DFT results

compound & symmetry & theory & largest effective e_31 of a substrate-clamped film [C m⁻²] & highest piezoelectric harvester figure of merit [GPa] \\
\hline
HgAg2SiSe2S2 & C2, no. 5 & r²SCAN & 0.76 & 4.2 \\